Computed values

## RhPd2Ga8 (C2/m)
DFT-r2SCAN results
E_hull: 60 meV atom⁻¹
cohesive energy per atom: 3.66 eV per atom
density of states at the Fermi energy: 0.32 per eV per atom
Sommerfeld parameter γ from the bare DOS at EF: 8.2 mJ/(mol K²)
crystallographic density Dx: 8.11 g cm⁻³

## Hf2MoSiC4 (P3m1), uniaxial [1-100] strain of +2.25%
PBEsol+DMFT results
Sommerfeld constant: 5.896 mJ/(mol K²)

## TiSi2O6 (C2)
DFT-r2SCAN results
macroscopic Grüneisen parameter at room temperature: 0.463
heat capacity at room temperature under constant pressure: 142.83 J/(mol K)
entropy at 298.15 K: 147.24 J/(mol K)

## Ta3Pt (Pm-3n)
DFT-r2SCAN results
wavenumber of the lowest-lying optical phonon at the Brillouin zone centre (negative if imaginary): 63.01 cm-1
average linear thermal expansion coefficient at room temperature: 5.790 ppm/K
macroscopic Grüneisen parameter at room temperature: 1.754
heat capacity at room temperature under constant pressure: 100.20 J/(mol K)
entropy at 298.15 K: 160.72 J/(mol K)

## La4Ag3O4S4 (I-42m)
DFT-r2SCAN results
E_hull: 51 meV atom⁻¹
cohesive energy per atom: 5.48 eV per atom
density of states at the Fermi energy: 0.38 per eV per atom
Sommerfeld parameter γ from the bare DOS at EF: 13.5 mJ/(mol K²)
crystallographic density Dx: 6.08 g cm⁻³

## AgCuGa2Te2Se2 (C2)
r2SCAN+rVV10 results
heat capacity at 50 K and constant volume: 81.6 J/(mol K)
heat capacity at 100 K and constant volume: 144.0 J/(mol K)
heat capacity at 200 K and constant volume: 181.6 J/(mol K)
heat capacity at 298 K and constant volume: 191.2 J/(mol K)
heat capacity at 600 K and constant volume: 197.6 J/(mol K)
heat capacity at 1000 K and constant volume: 198.4 J/(mol K)

## Ti5Rh (Cmmm)
DFT-r2SCAN results
E_hull: 62 meV atom⁻¹
cohesive energy per atom: 5.08 eV per atom
density of states at the Fermi energy: 0.86 per eV per atom
Sommerfeld parameter γ from the bare DOS at EF: 12.18 mJ/(mol K²)
crystallographic density Dx: 5.83 g cm⁻³

## NiBBi (P-1)
PET-MAD, harmonic, at constant volume, on a structure that the potential relaxed and DFT didn't results
harmonic phonon heat capacity at 298 K calculated with a machine-learned potential: 62.1 J/(mol K)